hexagonal ZnSe by GGA-PBEsol → calculated density 5.345 g/cm^3, mean nearest-neighbour distance 2.441 Å, a-axis length 3.980 Å, lattice constant c 6.539 Å, mean bond length between the Zn site and its 4 nearest neighbours 2.442 Å; vs expt.: density 5.266 g/cm³ (wurtzite), a = 4, c = 6.54 Å (hexagonal)
FeCaF5 (#15) by r2SCAN+U+rVV10 → calculated density 3.16 g/cm^3, decomposition energy (negative if stable) 28 meV atom⁻¹; vs expt.: FeCaF5 (P21/c): density 3.22 g/cm³
NiIn2Sn (P4/nmm), no spin by r²SCAN → calculated density 7.77 g/cm^3, E_coh 3.30 eV atom⁻¹, density of states at the Fermi level 0.43 per eV per atom
SnPd2U (#139) by r²SCAN → calculated density 11.77 g/cm^3, decomposition energy (negative if stable) 15 meV atom⁻¹, E_coh 4.80 eV atom⁻¹, density of states at the Fermi level 0.95 per eV per atom